Computed values

CaSb2Br2 [R-3m] | r2SCAN+rVV10 | volume of the conventional unit cell (hexagonal axes): 513.1 Å³ | number of atoms in the cell: 15
Li8SnO6 [P6_3cm] | PET-MAD-S 1.6 (machine-learned potential) | unit cell volume: 295.9 Å³ | number of formula units Z: 2
CoPd3GeSi3 [Pm] | PBEsol | cell volume V: 112.3 Å³ | number of atoms in the cell: 8
Mn3Fe3Ge2 [P-6m2] | r2SCAN | unit-cell volume (8 atoms): 104.2 Å³
MAX-phase V2CGe | revTPSS | unit cell volume: 92.25 Å³ | number of atoms in the cell: 8
Ni7Sn [P-6m2] | PET-OMat-S (machine-learned potential) | unit cell volume: 95.08 Å³ | number of formula units Z: 1
FeSbO2 [R-3m] | r2SCAN+U | unit-cell volume (hexagonal axes): 165.1 Å³ | number of atoms in the cell: 12
Ru2Si [Fm-3m] | LDA | cell volume V (12 atoms): 169.3 Å³